First-principles data

With Boltzmann equation in r2SCAN, with Ba's mass set to 28, we obtain for BaSi6N8 (space group Imm2) (temperature: 300, mass of: Ba, mass: 28.0) a κl,avg (300 K, BTE, r2SCAN, mass of one element modified) of 40.64 W/m·K, a largest eigenvalue of κ_lat (r2SCAN, phonon BTE, T = 300 K, one element's mass altered) of 50.55 W/m·K, a κ_lat along the lowest-conductivity axis (T = 300 K, BTE, r²SCAN, mass of one atomic species changed) of 34.68 W/m·K, a ratio of maximum to minimum directional lattice thermal conductivity at 300 K from the Boltzmann transport equation with r2SCAN and an altered atomic mass for one element of 1.46, an orientationally averaged lattice thermal conductivity κl at 300 K with monoisotopic elements and mass substitution on one species (Peierls–Boltzmann equation, r2SCAN) of 41.17 W/m·K and a mean fractional linewidth ⟨Γ/ω⟩ at T = 300 K from the phonon BTE (r2SCAN, one element assigned a different mass) of 0.42 %.

Calculations on Bi7TaO16 (space group P-1) (temperature: 300, mass of: Ta, mass: 31.0) with Boltzmann equation in r2SCAN, with Ta's mass set to 31 yield a κl,avg (300 K, BTE, r2SCAN, mass of one element modified) of 3.17 W/m·K, a largest eigenvalue of κ_lat (r2SCAN, phonon BTE, T = 300 K, one element's mass altered) of 4.04 W/m·K, a κ_lat along the lowest-conductivity axis (T = 300 K, BTE, r²SCAN, mass of one atomic species changed) of 2.35 W/m·K, a ratio of maximum to minimum directional lattice thermal conductivity at 300 K from the Boltzmann transport equation with r2SCAN and an altered atomic mass for one element of 1.72, an orientationally averaged lattice thermal conductivity κl at 300 K with monoisotopic elements and mass substitution on one species (Peierls–Boltzmann equation, r2SCAN) of 3.17 W/m·K and a mean fractional linewidth ⟨Γ/ω⟩ at T = 300 K from the phonon BTE (r2SCAN, one element assigned a different mass) of 2.70 %.

Calculations on AlLu3SrSiO9 (space group P2_1/c) (temperature: 300, mass of: Sr, mass: 40.0) with Boltzmann equation in r2SCAN, with Sr's mass set to 40 yield a κl,avg (300 K, BTE, r2SCAN, mass of one element modified) of 1.74 W/m·K, a largest eigenvalue of κ_lat (r2SCAN, phonon BTE, T = 300 K, one element's mass altered) of 1.88 W/m·K, a κ_lat along the lowest-conductivity axis (T = 300 K, BTE, r²SCAN, mass of one atomic species changed) of 1.47 W/m·K, a ratio of maximum to minimum directional lattice thermal conductivity at 300 K from the Boltzmann transport equation with r2SCAN and an altered atomic mass for one element of 1.28, an orientationally averaged lattice thermal conductivity κl at 300 K with monoisotopic elements and mass substitution on one species (Peierls–Boltzmann equation, r2SCAN) of 1.74 W/m·K and a mean fractional linewidth ⟨Γ/ω⟩ at T = 300 K from the phonon BTE (r2SCAN, one element assigned a different mass) of 2.80 %.

Calculations on Zn2MgS3 (space group Cmc2_1) (temperature: 300, mass of: Mg, mass: 65.4) with Boltzmann equation in r2SCAN, with Mg's mass set to 65.4 yield a κl,avg (300 K, BTE, r2SCAN, mass of one element modified) of 24.54 W/m·K, a largest eigenvalue of κ_lat (r2SCAN, phonon BTE, T = 300 K, one element's mass altered) of 25.30 W/m·K, a κ_lat along the lowest-conductivity axis (T = 300 K, BTE, r²SCAN, mass of one atomic species changed) of 24.06 W/m·K, a ratio of maximum to minimum directional lattice thermal conductivity at 300 K from the Boltzmann transport equation with r2SCAN and an altered atomic mass for one element of 1.05, an orientationally averaged lattice thermal conductivity κl at 300 K with monoisotopic elements and mass substitution on one species (Peierls–Boltzmann equation, r2SCAN) of 26.29 W/m·K and a mean fractional linewidth ⟨Γ/ω⟩ at T = 300 K from the phonon BTE (r2SCAN, one element assigned a different mass) of 1.65 %.